Simulation summary

At the AMSET without the carriers' screening of phonons (r2SCAN's bands fitted to HSE06's, with spin-orbit coupling) level, NaBiTeSe [R3m] (temperature: 900, bands: hse06, carriers: holes, doping: 19) shows an AMSET-predicted Seebeck coefficient α at n_h = 10¹⁹ cm⁻³ and T = 900 K of 581 μV K⁻¹, a peak thermoelectric power factor (PF) for holes calculated with AMSET at 900 K of 16.2 μW/(cm K²), a (S²σ)_max for hole doping along the highest-PF axis (AMSET, T = 900 K) of 19.6 μW/(cm K²), an AMSET peak σS² along the most favorable axis divided by σS² along the least favorable axis at equal p-type doping and 900 K of 2.1 and a figure of merit zT at 900 K and optimal hole doping, using an assumed value of κ_l of 0.99.